DFT results

formula; space group; case; theory; remark; result; observed
BaAg2(112) grown on Sr3BiN(110), fit 2; -; -; r2SCAN+rVV10; this method failed a lab check: work of separation; work of separation (WoS) 1.12 J/m^2; -
monoclinic CrCl3; -; -; HSEsol; -; spin moment at the Cr site 2.73 μ_B; CrCl3 (vacancy-ordered CdCl2 type): ordered moment 3 μB (for Cr)
Mg3Al2Si3O12; Ia-3d; Al vacancy; r2SCAN with HSE06 band edges; -; emission FWHM at 300 K for electron capture in charge state -2 0.86 eV; -
RbCd4As3; R-3m; -; r2SCAN+SOC; The undoped crystal's own electrons and holes change the coefficient by 10 μV/K or more up to 10¹⁹ per cm³ at 300 K, up to 10²⁰ at 600 K and up to 10²⁰ at 900 K, and the second set's often at heavier doping and lower temperature too. Those values, of which some even have their sign reversed, hang on the gap, and on giving electrons and holes the same relaxation time. r2SCAN usually makes a gap too narrow; "intrinsic a-axis thermopower at 300 K -105 μV K⁻¹; intrinsic a-axis thermopower at 600 K -85 μV K⁻¹; intrinsic a-axis thermopower at 900 K -73 μV K⁻¹; thermoelectric power of the undoped crystal parallel to the c axis at 300 K 189 μV K⁻¹; thermoelectric power of the undoped crystal parallel to the c axis at 600 K 173 μV K⁻¹; thermoelectric power of the undoped crystal parallel to the c axis at 900 K 140 μV K⁻¹"; -
Ca2LaTaN4; Pmn21; -; r²SCAN; -; "longitudinal e_max 1.89 C/m²; effective d_33 along the optimum direction 83.5 pC/N; maximum shear piezoelectric charge constant 90.9 pC/N; hydrostatic charge coefficient d_h (absolute value) 23.7 pC/N; piezoelectric voltage constant g_33 maximized over crystal orientation 247 mV m/N; max. thickness-mode k² 22.7 %"; -
AgPuBr6; C2/m; -; r2SCAN+rVV10 shifted to the HSE06 gap; -; "principal index of refraction at λ = 589 nm with vibration direction 55° from c 0.87; refractive index at 589 nm for light polarized at 31° to a 2.58; n_b(589 nm) 2.79"; -
delafossite YCuO2; R-3m; +3% [11-20]/[1-100] shear strain; r²SCAN; -; lowest ω_opt(Γ) (< 0 if imaginary) 122.4 cm^-1; -
MgMnP; P4/nmm; -; r²SCAN; -; "reflectance at 450 nm 37 %; reflectance at 550 nm 42 %; reflectance at 633 nm 42 %; reflectance at 650 nm 42 %"; -
Ag2GeO3(011) surface; P212121; terminated by a half layer of Ag over Ag, from the bulk band edges; HSE06; -; surface EA 4.91 eV; -
trigonal K2GeF6; -; K vacancy defect (v_K); r2SCAN with HSE06 band edges; further charges may be stable; "ZPL position for electron capture by a center of charge 0 6.21 eV; Franck–Condon shift for electron capture at charge 0 2.45 eV; mean energy of the phonons coupled to electron capture by a center of charge 0 36 meV; lower limit of the Huang-Rhys parameter for electron capture at q = 0 68.4; classical barrier for electron capture by multiphonon emission at a center of charge 0 1.44 eV; peak emission energy E_em for electron capture at charge 0 (if radiative) 3.76 eV"; -
SrAu10Al2; Fmmm; -; r²SCAN; -; "absolute value of the nuclear quadrupole coupling constant of aluminum 1.65 MHz; highest Al NQR frequency 0.451 MHz"; -
CuAl3P2Se2; P-4m2; -; LDA; -; B_0 85 GPa; -